According to DFT-PBEsol, Sc4BS3 (#65) has a bulk modulus of 107 GPa.
According to DFT-PBEsol, Al2AgCu5 (#123) has a bulk modulus of 145 GPa.
According to DFT (r2SCAN), ScNi3 (Pm-3m) has a plasma frequency of 4.01 eV, a rms Fermi velocity of 3.18 ×10⁵ m/s, a resistivity times mean free path of 12.6 ×10⁻¹⁶ Ω m² and a spin polarisation of current of -5 %.
At the DFT (r2SCAN) level, Zr2Ni4GaSb (#164) (remark: metallic, and in good metals electrons carry most of the heat) shows a bulk over shear modulus of 2.19, a longitudinal sound speed of 5.58 km/s, a transverse sound speed of 2.97 km/s, a mean sound speed of 3.32 km/s, a Debye temperature of 400 K and a minimum lattice thermal conductivity of 1.0 W/(m K).